DFT results

rSCAN gives T2-Al$_2$MgC$_2$ (P$\bar{3}$m1) a volume of the conventional unit cell (5 atoms) of 56.46 Å³ and a volume per atom of 11.29 Å³.

DFT-r2SCAN predicts that NiZnHf (I4mm) has a unit cell volume (Z = 2) of 90.11 Å³.

DFT-r2SCAN predicts that orthorhombic RbKMg2BiSb (Imm2) has a unit-cell volume (Z = 4) of 816.1 Å³.

r2SCAN+D4 gives AsIO$_4$ (C2/c) a unit-cell volume (24 atoms) of 371.8 Å³.

DFT-r2SCAN gives W$_2$TaN$_3$ (R32) a cell volume V (hexagonal axes) of 187.8 Å³, a number of formula units Z of 3 and a volume per atom of 10.43 Å³.

r2SCAN+U gives PtNi$_2$CuO$_5$ (P2$_1$/m) a unit cell volume (Z = 2) of 190.4 Å³ and a volume per atom of 10.58 Å³.

r2SCAN+rVV10 predicts that CsAsOF$_4$ (P2$_1$/c) has a cell volume V of 450.5 Å³ and a number of atoms in the cell of 28.

DFT-PBEsol predicts that CuAgRhTa (F$\bar{4}$3m) has a conventional cell volume of 237.6 Å³ and a number of atoms in the cell of 16.

DFT-r2SCAN predicts that Zn4SeTe3 (Amm2) has a unit cell volume of 433.3 Å³, a number of formula units Z of 2 and a volume per atom of 27.08 Å³.

DFT-r2SCAN predicts that Al$_4$MoW$_3$B$_4$ (Pmm2) has a unit-cell volume of 138.5 Å³ and a number of formula units Z of 1.

LAK predicts that galena (lead monosulfide) has a cell volume of 226.9 Å³, a number of atoms in the cell of 8 and a volume per atom of 28.37 Å³.

DFT-PBE gives Ti2NbGe6 (C222) a cell volume (Z = 2) of 292.4 Å³.